We ran r²SCAN on spinel Sn₃N₄ (Fd3̄m, #227) and found that its mean atomic volume is 13.2 A^3/atom.